First-principles data

| Compound | Symmetry | Method | Result |
|---|---|---|---|
| Au2ClI | R-3m | RPBE | unit cell volume (hexagonal axes, 12 atoms) 316.7 Å³ |
| Sb₃PS₂Se₄ | Cm | MACE-MPA-0+D3(BJ) (machine-learned potential) | unit cell volume 523.6 Å³; number of formula units Z 2 |
| RbYSn2O6 | P21/c | r2SCAN+rVV10 | cell volume 557.2 Å³; number of formula units Z 4 |
| NaTeAsO5 | P-1 | DFT-HSE06 | cell volume 240.2 Å³; number of atoms in the cell 16 |